First-principles data

PBE gives cubic ZrMnF₆ in Fm-3m a unit cell volume of 573.6 Å³ and a number of formula units Z of 4. PBEsol predicts that Zn₄Sr₃Si₂ in C2/m has a volume of the unit cell of 417.9 Å³ and a number of atoms in the cell of 18. r2SCAN gives Ru₅Ta₂P in Pbam a cell volume V of 226.7 Å³ and a number of formula units Z of 2. SevenNet-0 (machine-learned potential) gives WVTiN₃ in P3m1 a unit cell volume (Z = 1) of 58.44 Å³. BEEF-vdW gives CsZnP in P-6m2 a conventional cell volume (3 atoms) of 89.02 Å³. r2SCAN+rVV10 predicts that DySCl in P21/c has a unit cell volume of 289.6 Å³ and a number of formula units Z of 4. PBEsol gives SnAgNi₂ in Fm-3m a cell volume of 225.6 Å³ and a number of formula units Z of 4. r2SCAN gives Bi₂Sc₃Se in Immm a unit-cell volume (Z = 2) of 298.4 Å³ and a volume per atom of 24.87 Å³. PET-MAD-S 1.6 (machine-learned potential) predicts that orthorhombic CaCl2 in Pnnm has a conventional cell volume (Z = 2) of 168.9 Å³ and a volume per atom of 28.15 Å³. GFN1-xTB (tight binding) gives PbSn₆Si₃ in R3m a unit cell volume (hexagonal axes, Z = 3) of 927.7 Å³. r2SCAN+rVV10 gives tetragonal LaC2 in I4/mmm a volume of the unit cell of 101.7 Å³, a number of formula units Z of 2 and a volume per atom of 16.95 Å³. PBE+U gives CdCl2-type NiI₂ a cell volume (hexagonal axes, Z = 3) of 321.1 Å³. HSE06 gives Ta4AuC2P in P-6m2 a unit cell volume of 112.3 Å³, a number of formula units Z of 1 and a volume per atom of 14.04 Å³. PBEsol predicts that GeSi₃C₃Sn in Amm2 has a unit cell volume of 222.6 Å³, a number of atoms in the cell of 16 and a volume per atom of 13.91 Å³. SevenNet-0 (machine-learned potential) gives ordered Ga₀.₆Al₀.₄As₀.₆Sb₀.₄ in I-4m2 a unit cell volume of 521.5 Å³ and a number of atoms in the cell of 20. PBEsol gives TiSi₃C₄ in Cm a unit cell volume of 162.2 Å³ and a number of formula units Z of 2. LDA gives ZrTiS2Se2 in P3m1 a unit cell volume of 251.2 Å³, a number of atoms in the cell of 12 and a volume per atom of 20.93 Å³. r2SCAN+rVV10 gives SnZrO₄ in P2/c a unit cell volume (Z = 2) of 145.4 Å³. r2SCANh gives Ac₂SrSeF₆ in P-3m1 a unit cell volume of 178.9 Å³ and a number of formula units Z of 1. Stillinger-Weber (force field) gives Hg₂SeTe in R3m a cell volume V (hexagonal axes) of 370.1 Å³, a number of formula units Z of 3 and a volume per atom of 30.84 Å³. r2SCAN predicts that Ga₂Mg₄Y₃ in P-62m has a volume of the conventional unit cell of 213.8 Å³ and a number of atoms in the cell of 9. GFN1-xTB (tight binding) gives GaAl₄P₅ in I-4 a volume of the conventional unit cell of 432.3 Å³ and a number of formula units Z of 2. r2SCAN+U predicts that Mn₂O₃ in C2/c has a cell volume (20 atoms) of 207.2 Å³. PBEsol predicts that Mg₄NSbCl₂ in I-4m2 has a conventional cell volume (Z = 2) of 310.5 Å³.